Simulation summary

With DFT (LDA), we obtain for hexagonal Cd₂MnS₃ (P6₃mc, No. 186) (remark: not the ground state) a net magnetic moment μ of 0.8 μ_B/atom.

With DFT-r2SCAN, we obtain for tetragonal Fe₄Rh₃ (I4/mmm, No. 139) a mean Fe Bader volume of 11.0 Å^3 and a mean Rh Bader volume of 15.9 Å^3.

Calculations on tetragonal Ba₂CoN (I4/mcm, No. 140) with DFT-r2SCAN yield a highest magnetic moment on any atom of 1.34 Bohr magnetons, a magnetization of 0.00 T, a modulus of the electron spin polarization P(EF) of 0.00 % and a FM stabilisation energy against the most favourable competing order of -177 meV per magnetic atom.

Calculations on trigonal CuAu₂PdIn (P3m1, No. 156) with DFT-PBEsol yield a DOS within ~0.2 eV of EF of 0.420 states/eV per atom, a G_VRH of 14.31 GPa, a Hill-averaged Young's modulus of 41.40 GPa, an elastic stiffness coefficient c11 of 153.5 GPa, an elastic stiffness coefficient c12 of 130.1 GPa and an elastic stiffness coefficient c13 of 102.8 GPa.